First-principles data

[WC] orthorhombic yttrium zirconium scandium phosphide (Y₂ZrScP₂) (space group Immm, No. 71), (001) plane strained biaxially by +1.6%, remaining dimensions unchanged: D(E) averaged from about 0.2 eV below to about 0.2 eV above EF = 1.173 states/eV per atom, energy relative to the unstrained structure = 7.950 meV/atom, average in-plane stress (σxx + σyy)/2 (tensile > 0) = 3.351 GPa
[r²SCAN shifted to the HSE06 gap] monoclinic LiSr₂GeH (space group P2₁/m, No. 11): refractive index n (λ → ∞) = 3.18, optical permittivity ε_opt = 10.1, n at 589 nm = 3.49, Δn (long-wavelength limit) = 0.342, birefringence (λ = 589 nm) = 0.273, direct absorption onset at α = 1 μm⁻¹ = 1.32 eV
[r²SCAN+rVV10] sodium chloride (110) [Fm3̄m] deposited on lead titanate (100) [P4mm], coincidence cell 2: W_sep = 0.742 J/m², smallest cross-interface atomic separation = 2.35 Å, dipole potential step across the interface = 0.287 eV
[r²SCAN+rVV10] hafnium nitride (100) [Fm3̄m] deposited on xenon(100) [Fm3̄m] (remark: this method failed a lab check: work of separation): W_sep = 0.237 J/m²